Compound  Space group  System  Method  Result
Nb$_2$N  #141  spin-orbit: if heavy  phonons alone in r²SCAN, at 300 K  phonon contribution to the electrical resistivity at room temperature at the r2SCAN level, with any spin-orbit coupling (SOC) correction included 27.55 μΩ·cm; r2SCAN electron mean free path at room temperature, including any spin-orbit correction 5.6 nm
Nb$_2$GeSi$_2$As  #99  spin-orbit: if heavy  phonons alone in r²SCAN, at 300 K  phonon contribution to the electrical resistivity at room temperature at the r2SCAN level, with any spin-orbit coupling (SOC) correction included 23.74 μΩ·cm; r2SCAN electron mean free path at room temperature, including any spin-orbit correction 10.2 nm
Li3BiTe  P4/nmm  spin-orbit: if heavy  the Boltzmann equation for a metal (on r²SCAN's electron-phonon coupling, with PBEsol's spin-orbit correction)  phonon contribution to the electrical resistivity at room temperature at the r2SCAN level, with any spin-orbit coupling (SOC) correction included 78.45 μΩ·cm; minimum eigenvalue of the electron-phonon resistivity tensor ρ$_e$-ph at room temperature 52.45 μΩ·cm; resistivity anisotropy ρ$_{max}$/ρ$_{min}$ 177.96; r2SCAN electron mean free path at room temperature, including any spin-orbit correction 6.1 nm; τ$_{Drude}$ (300 K, r2SCAN, SOC-corrected where applicable) 6.7 fs; line resistivity at 8 nm linewidth and 300 K (square cross-section, r2SCAN with any spin-orbit coupling correction) 81.1 μΩ·cm